Q: What does PBEsol give for L12 Ni3Au?
A: The cell volume V is 48.24 Å³ and the number of formula units Z is 1.

Task: estimate the SevenNet-l3i5 (machine-learned potential) result for AlBiO4 in P3221.
Answer: cell volume V (Z = 3) 294.4 Å³ and volume per atom 16.36 Å³

Task: estimate the r2SCAN result for monoclinic germanium phosphide.
Answer: cell volume V (Z = 12) 546.5 Å³ and volume per atom 22.77 Å³

Q: What does r²SCAN+rVV10 give for monoclinic C7H4AgBrO3 in P2_1/c?
A: The cell volume V (64 atoms) is 727.0 Å³ and the volume per atom is 11.36 Å³.